Simulation summary

Sc3CO2 (space group C2/c, no. 15) by r2SCAN -> bulk modulus 182 GPa
Ba3Pd4Si4 (space group Immm) by r2SCAN -> bulk modulus 75 GPa
KAgMgSiO4 (space group Pc, no. 7) by r2SCAN -> bulk modulus 78 GPa
YMoBO6 (space group P21) by r2SCAN -> bulk modulus 116 GPa
Zn3OF4 (space group Cc, no. 9) by r2SCAN -> bulk modulus 104 GPa
RaRhP (space group P213, no. 198) by r2SCAN -> bulk modulus 84 GPa
VMn3Al2C2 (space group P63/mmc) by r2SCAN -> bulk modulus 147 GPa
ordered ZnGa0.5Al2.5 (space group Cmcm, no. 63) by r2SCAN -> bulk modulus 78 GPa
Ba3OTe2 (space group P4/nmm) by r2SCAN+rVV10 -> bulk modulus 29 GPa
Rh2CuB (space group Cmcm) by r2SCAN -> bulk modulus 228 GPa
Y6Mg23Rh (space group Fm-3m, no. 225) by r2SCAN -> bulk modulus 43 GPa
CdHgZnTe3 (space group Imm2, no. 44) by PET-OMAD-S (machine-learned potential) -> bulk modulus 43 GPa
Sc5HfC4 (space group C2/m, no. 12) by r2SCAN -> bulk modulus 119 GPa
La2Mo2O7 (space group Pnnm, no. 58) by r2SCAN+U -> bulk modulus 137 GPa
AgFeF5 (space group C2/c) by r2SCAN+U -> bulk modulus 30 GPa
V4O5F7 (space group P1) by r2SCAN+U -> bulk modulus 32 GPa
TaMn2 (space group P63/mmc, no. 194) by r2SCAN -> bulk modulus 119 GPa
ordered Ga0.25Al0.75P0.75Sb0.25 (space group Amm2, no. 38) by MACE-MPA-0 (machine-learned potential) -> bulk modulus 82 GPa
Nb4AlC3 MAX phase by vdW-DF3-opt2 -> bulk modulus 223 GPa
CoPd3Al6 (space group P3m1, no. 156) by r2SCAN -> bulk modulus 144 GPa
C16 Zr2Ni (space group I4/mcm, no. 140) by r2SCAN -> bulk modulus 123 GPa [experiment: bulk modulus = 119 GPa (CuAl2 type (C16), extrapolated to 0 K)]
Ag2ZnPdF6 (space group P21/c) by r2SCAN -> bulk modulus 68 GPa
post-perovskite CaPtO3 by AM05 -> bulk modulus 159 GPa
Ta3Si5Ge (space group C2, no. 5) by PET-MAD-S 1.6 (machine-learned potential) -> bulk modulus 163 GPa